First-principles data

BaCuScS3 (Cmcm) by AMSET without the carriers' screening of phonons (r2SCAN's bands fitted to HSE06's, with spin-orbit coupling) => n-type carrier mobility at 600 K computed with AMSET 10 cm²/Vs, maximum n-type power factor at 600 K (AMSET) 3.9 μW/(cm K²), S (AMSET, n_e = 10¹⁹ cm⁻³, T = 600 K) -333 μV K⁻¹, zT_max (n-type, 600 K, assumed κ_lat) 0.19, AMSET electron mobility along the second-best axis at 600 K 7 cm²/Vs, 1/τ_POP (electrons, pure crystal, 600 K) 271.7 per ps